* ErNaSe2 (space group R-3m, no. 166): DFT-r2SCAN heat capacity at constant volume (50 K) 38.0 J/(mol K), heat capacity at constant volume (100 K) 74.4 J/(mol K), heat capacity at constant volume (200 K) 92.4 J/(mol K), heat capacity at constant volume (298 K) 96.4 J/(mol K), heat capacity at constant volume (600 K) 98.8 J/(mol K), heat capacity at constant volume (1000 K) 99.6 J/(mol K)
* HgMgO2 (space group C2/c, no. 15): DFT-r2SCAN heat capacity at constant volume (50 K) 17.2 J/(mol K), heat capacity at constant volume (100 K) 37.2 J/(mol K), heat capacity at constant volume (200 K) 66.8 J/(mol K), heat capacity at constant volume (298 K) 80.8 J/(mol K), heat capacity at constant volume (600 K) 94.0 J/(mol K), heat capacity at constant volume (1000 K) 97.6 J/(mol K)
* Cu2BS3 (space group Cc): DFT-r2SCAN heat capacity at constant volume (50 K) 25.2 J/(mol K), heat capacity at constant volume (100 K) 59.4 J/(mol K), heat capacity at constant volume (200 K) 103.8 J/(mol K), heat capacity at constant volume (298 K) 123.6 J/(mol K), heat capacity at constant volume (600 K) 142.2 J/(mol K), heat capacity at constant volume (1000 K) 147.0 J/(mol K)
* SiTeS (space group P21/c): r²SCAN+rVV10 heat capacity at constant volume (50 K) 24.0 J/(mol K), heat capacity at constant volume (100 K) 39.6 J/(mol K), heat capacity at constant volume (200 K) 57.0 J/(mol K), heat capacity at constant volume (298 K) 64.8 J/(mol K), heat capacity at constant volume (600 K) 72.0 J/(mol K), heat capacity at constant volume (1000 K) 73.8 J/(mol K)
* IrRbCs2Cl6 (space group Fm-3m, no. 225): r²SCAN+rVV10 heat capacity at constant volume (50 K) 121 J/(mol K), heat capacity at constant volume (100 K) 179 J/(mol K), heat capacity at constant volume (200 K) 223 J/(mol K), heat capacity at constant volume (298 K) 236 J/(mol K), heat capacity at constant volume (600 K) 246 J/(mol K), heat capacity at constant volume (1000 K) 248 J/(mol K)
* Pt2Te (space group P6_3/mmc, no. 194): DFT-r2SCAN heat capacity at constant volume (50 K) 34.5 J/(mol K), heat capacity at constant volume (100 K) 59.1 J/(mol K), heat capacity at constant volume (200 K) 70.2 J/(mol K), heat capacity at constant volume (298 K) 72.6 J/(mol K), heat capacity at constant volume (600 K) 74.4 J/(mol K), heat capacity at constant volume (1000 K) 74.7 J/(mol K)
* Sc2Zn2O5 (space group R3m, no. 160): DFT-r2SCAN heat capacity at constant volume (50 K) 25.2 J/(mol K), heat capacity at constant volume (100 K) 72.0 J/(mol K), heat capacity at constant volume (200 K) 141.3 J/(mol K), heat capacity at constant volume (298 K) 176.4 J/(mol K), heat capacity at constant volume (600 K) 209.7 J/(mol K), heat capacity at constant volume (1000 K) 218.7 J/(mol K)
* Ca2Ba2As2O (space group I4/mmm, no. 139): r²SCAN+rVV10 heat capacity at constant volume (50 K) 62.3 J/(mol K), heat capacity at constant volume (100 K) 116.2 J/(mol K), heat capacity at constant volume (200 K) 153.3 J/(mol K), heat capacity at constant volume (298 K) 163.8 J/(mol K), heat capacity at constant volume (600 K) 171.5 J/(mol K), heat capacity at constant volume (1000 K) 173.6 J/(mol K)